First-principles data

We ran PET-OMat-S (machine-learned potential) on TiNiPt$_{5}$ (space group P4/mmm) and found that its volume of the conventional unit cell is 110.2 Å³, its number of atoms in the cell is 7 and its volume per atom is 15.74 Å³.
When digold trioxide (Au$_{2}$O$_{3}$) (space group Fdd2) is calculated with SevenNet-0 (machine-learned potential), the volume of the conventional unit cell (Z = 8) is 568.2 Å³ and the volume per atom is 14.20 Å³.
When BaAlGe (space group P$\bar{6}$m2) is calculated with DFT (PBEsol), the volume of the conventional unit cell is 82.44 Å³ and the number of formula units Z is 1.
We ran DFT (PBEsol) on Sc12MnCoTe4 (space group P-62m) and found that its volume of the conventional unit cell (18 atoms) is 377.0 Å³ and its volume per atom is 20.94 Å³.
When ordered Mg$_{0.5}$Zn$_{0.5}$S$_{0.875}$Se$_{0.125}$ (space group P3m1) is calculated with DFT (LDA), the volume of the conventional unit cell (16 atoms) is 330.0 Å³.
We ran MS1 on SrZn2 (space group I41/amd) and found that its volume of the conventional unit cell is 305.4 Å³, its number of atoms in the cell is 12 and its volume per atom is 25.45 Å³.
When TiW$_{2}$O$_{6}$ (space group P4$_{2}$/mnm) is calculated with r2SCAN+U, the volume of the conventional unit cell (18 atoms) is 202.7 Å³.
When Cd$_{2}$SnSiN$_{4}$ (space group Pmn2$_{1}$) is calculated with hybrid DFT (HSE06), the volume of the conventional unit cell is 216.0 Å³, the number of formula units Z is 2 and the volume per atom is 13.50 Å³.
We ran DFT (r2SCAN) on FrBe2BO3F2 (space group R32) and found that its volume of the conventional unit cell (hexagonal axes) is 380.2 Å³ and its number of formula units Z is 3.
When CuNiAl (space group P3m1) is calculated with DFT (LDA), the volume of the conventional unit cell (6 atoms) is 70.88 Å³ and the volume per atom is 11.81 Å³.
We ran DFT (r2SCAN) on MnRhS$_{4}$ (space group P2$_{1}$/c) and found that its volume of the conventional unit cell is 170.5 Å³, its number of atoms in the cell is 12 and its volume per atom is 14.21 Å³.
When ordered Cd$_{0.5}$Hg$_{0.5}$O (space group Pmmn) is calculated with rVV10, the volume of the conventional unit cell (8 atoms) is 115.2 Å³ and the volume per atom is 14.40 Å³.
When RbIn$_{3}$C$_{5}$ (space group Amm2) is calculated with DFT (PBEsol), the volume of the conventional unit cell (Z = 2) is 472.5 Å³ and the volume per atom is 26.25 Å³.
We ran DFT (PBEsol) on Pd$_{2}$InF$_{8}$ (space group C2/m) and found that its volume of the conventional unit cell (22 atoms) is 305.8 Å³.
When VNi (space group R-3m) is calculated with DFT (r2SCAN), the volume of the conventional unit cell (hexagonal axes) is 70.55 Å³, the number of atoms in the cell is 6 and the volume per atom is 11.76 Å³.
We ran DFT (PBE) on La$_{5}$Ni$_{2}$Al$_{3}$ (space group Cmcm) and found that its volume of the conventional unit cell (Z = 4) is 1025 Å³.
When GaSbSe2Te (space group P3m1) is calculated with vdW-DF3-opt2, the volume of the conventional unit cell (5 atoms) is 130.5 Å³.
When Ga$_{4}$TeSe$_{3}$ (space group P6$_{3}$mc) is calculated with PET-OMAD-S+D3(BJ) (machine-learned potential), the volume of the conventional unit cell is 385.5 Å³, the number of formula units Z is 2 and the volume per atom is 24.09 Å³.
When ErCo2Si2 (space group I4/mmm, no. 139) is calculated with DFT (r2SCAN), the volume of the conventional unit cell is 141.5 Å³ and the number of atoms in the cell is 10.
We ran PET-OMat-S (machine-learned potential) on Zr$_{3}$Si$_{3}$N$_{8}$ (space group P$\bar{6}$) and found that its volume of the conventional unit cell (14 atoms) is 193.5 Å³ and its volume per atom is 13.82 Å³.
We ran DFT (r2SCAN) on HfZn$_{2}$ (space group P$\bar{6}$2m) and found that its volume of the conventional unit cell is 146.9 Å³ and its number of formula units Z is 3.
We ran DFT (r2SCAN) on Er$_{2}$RhPtH (space group P4/mmm) and found that its volume of the conventional unit cell (Z = 1) is 82.35 Å³ and its volume per atom is 16.47 Å³.
When MnCo$_{3}$Te$_{2}$Se$_{2}$ (space group Cmm2) is calculated with DFT (PBEsol), the volume of the conventional unit cell (Z = 2) is 302.3 Å³.
We ran DFT (r2SCAN) on Gd$_{2}$Cu$_{2}$In (space group P4/mbm) and found that its volume of the conventional unit cell (Z = 2) is 216.0 Å³ and its volume per atom is 21.60 Å³.
When Bi2Te (space group P-3m1) is calculated with DFT (PBEsol), the volume of the conventional unit cell is 305.0 Å³ and the number of formula units Z is 3.
When Bi3O2Se3 (space group I4/mmm) is calculated with r2SCAN+rVV10, the volume of the conventional unit cell is 721.9 Å³, the number of atoms in the cell is 32 and the volume per atom is 22.56 Å³.
We ran r2SCAN+rVV10 on Cs$_{2}$Ta$_{2}$Te$_{3}$S$_{3}$ (space group C2) and found that its volume of the conventional unit cell is 1293 Å³, its number of formula units Z is 4 and its volume per atom is 32.33 Å³.
We ran DFT (r2SCAN) on SnHgAg2SSe3 (space group No. 8) and found that its volume of the conventional unit cell is 435.5 Å³, its number of atoms in the cell is 16 and its volume per atom is 27.22 Å³.
When TiIrAgGa (space group F$\bar{4}$3m) is calculated with MACE-MPA-0 (machine-learned potential), the volume of the conventional unit cell is 248.6 Å³ and the number of atoms in the cell is 16.
We ran hybrid DFT (HSE06) on RbSr3Cu11AuO16 (space group Cm) and found that its volume of the conventional unit cell (64 atoms) is 920.3 Å³.
We ran vdW-DF3-opt1 on La$_{2}$TeS (space group R$\bar{3}$m) and found that its volume of the conventional unit cell (hexagonal axes) is 344.8 Å³, its number of formula units Z is 3 and its volume per atom is 28.73 Å³.
We ran rVV10 on W5S7Se3 (space group Cm) and found that its volume of the conventional unit cell is 583.6 Å³ and its number of formula units Z is 2.